At the HSE06+D3(BJ) level, TiWS3Se (R3m) shows a unit cell volume (hexagonal axes) of 320.5 Å³ and a number of formula units Z of 3.
At the PBEsol level, Zr6Cr3CuIr2 (Cmmm) shows a unit cell volume (Z = 2) of 401.7 Å³ and a volume per atom of 16.74 Å³.
According to BEEF-vdW, Y3Sc3Al2N8 (R3m) has a cell volume V (hexagonal axes, 48 atoms) of 575.2 Å³.
According to MACE-MPA-0 (machine-learned potential), ordered CdSe0.125Te0.875 (R3m) has a volume of the unit cell (hexagonal axes) of 1727 Å³, a number of atoms in the cell of 48 and a volume per atom of 35.98 Å³.